DFT results

We ran r2SCAN on wurtzite-stannite Cu2ZnGeS4 (Pmn21) and found that its r2SCAN electronic dielectric constant is 7.71. As measured, Cu2ZnGeS4 (phase not stated) has an electronic permittivity of 6.3 (Sellmeier extrapolation to infinite wavelength, spectroscopic ellipsometry).

When the O vacancy neighboring the In vacancy in monoclinic indium gallium zinc oxide (InGaZnO4) (P2/m, no. 10) (compositionally ordered alloy) is calculated with HSE06 (remark: the host may rearrange around v_In–v_O(+2); a lower state of v_In–v_O(+2) may be missing), the net spin magnetic moment ms at defect charge +2 is 1 μB.

We ran r2SCAN on hexagonal La-Rh-Pb compound LaRhPb (P-62m, no. 189) and found that its volume-specific absorption cross-section σ_abs/V of a small sphere in H₂O (400–700 nm) is 13 μm²/μm³ and its volume-specific absorption cross-section σ_abs/V of a small sphere in H₂O (700–1350 nm) is 4.7 μm²/μm³.

We ran r2SCAN+rVV10 on NiSi2(110) (Fm-3m) on a GeTe(100) (Fm-3m) substrate (remark: this method failed a lab check: work of separation) and found that its W_sep is 0.95 J/m².